DFT results

RbCu2Br3 (space group Cmcm) was studied in r²SCAN+rVV10, where its average QTAIM charge of Rb equals 0.86 e, its average QTAIM charge of Cu equals 0.48 e and its average QTAIM charge of Br equals -0.61 e.